Simulation summary

## Hg2NpO4 [P-1]
r2SCAN+rVV10 results
O 2p orbital occupancy per atom: 4.6
band center ε_2p − E_VBM of occupied O states: -3.00 eV

## C4H12Mo5N2O16 [C2/c]
r2SCAN+U+rVV10 results
N 2p orbital occupancy per atom: 3.6
band center ε_2p − E_VBM of occupied N states: -6.54 eV
H 1s orbital occupancy per atom: 0.6
band center ε_1s − E_VBM of occupied H states: -5.28 eV
Mo 4d orbital occupancy per atom: 3.3
band center ε_4d − E_VBM of occupied Mo states: -3.83 eV

## Ba2Au3Zn [Fmmm]
r2SCAN results
Ba 5p orbital occupancy per atom: 6.0
mean energy of the filled barium 5p states measured from the Fermi level: -14.06 eV
Au 5d orbital occupancy per atom: 9.8
mean energy of the filled gold 5d states measured from the Fermi level: -4.60 eV
Zn 3d orbital occupancy per atom: 10
mean energy of the filled zinc 3d states measured from the Fermi level: -7.69 eV

## ScSe2 [P-1]
r2SCAN+rVV10 results
Sc 3d orbital occupancy per atom: 1.6
Se 4p orbital occupancy per atom: 4.5
band center ε_4p − E_VBM of occupied Se states: -2.22 eV